Within PBEsol+DMFT at 600 K, Ba3MnN3 (space group P63/m) is found to have a minimum of the magnetic-ion character at the VBM and at the CBM (DMFT, 0 if gapless or if the gap is set by a wide band) of 0.00 %.
Within r2SCAN+DMFT at 600 K with a fixed double counting, Li2Ti3Bi2Te2 (space group P-3m1) (double counting: fixed, bands: r2scan, kelvin: 600) is found to have a minimum of the magnetic-ion character at the VBM and at the CBM (DMFT, 0 if gapless or if the gap is set by a wide band) of 0.00 %.